[PBE+D3(BJ)] Br1 Cl1 Li6 O2 (P4/mmm): cell volume = 115.2 Å³, number of formula units Z = 1
[HSE] Li2 N2 Sn1 (P-3m1): unit cell volume = 49.30 Å³, number of formula units Z = 1
[r²SCAN] Pt2AsTe3 (C2/m): conventional cell volume (Z = 4) = 584.4 Å³
[r²SCAN] Cs3RbCd4O2Se4 (P1): volume of the conventional unit cell = 410.7 Å³, number of formula units Z = 1
[PET-OMAD-S (machine-learned potential)] Mo1 O5 Sn1 (Pmc2₁): unit-cell volume (14 atoms) = 223.2 Å³
[GGA-PBEsol] Cd1 Pd2 Ti1 (P4/mmm): unit-cell volume = 63.68 Å³, number of formula units Z = 1
[r²SCAN] Hf1 In9 Zr2 (Fmmm): unit cell volume = 1069 Å³, number of formula units Z = 4
[r2SCAN+rVV10] sodium hydroselenide (NaHSe) (P2₁/m): conventional cell volume = 112.9 Å³, number of atoms in the cell = 6, volume per atom = 18.82 Å³
[r²SCAN] fcc elemental ruthenium: conventional cell volume = 54.25 Å³, number of atoms in the cell = 4, volume per atom = 13.56 Å³
[r2SCAN-L] Cu3AsSe4 (P-43m): volume of the conventional unit cell (Z = 1) = 174.5 Å³
[PBE+SOC] wurtzite magnesium telluride (P6₃mc): unit cell volume = 138.0 Å³, number of atoms in the cell = 4
[r²SCAN] Al2 As4 B1 In1 (P3m1): conventional cell volume (8 atoms) = 175.8 Å³
[MS-PBEl] Pb1 Sn4 (I4/m): unit cell volume = 276.6 Å³, number of formula units Z = 2
[HSE06+D3] La2 S2 Se1 (Pnma): volume of the unit cell = 494.4 Å³, number of atoms in the cell = 20
[GGA-PBE] B4 Ir3 La1 Os1 (P2): conventional cell volume (Z = 2) = 237.2 Å³, volume per atom = 13.18 Å³
[r²SCAN] N5 W1 Y3 (P4/nmm): unit cell volume (18 atoms) = 277.4 Å³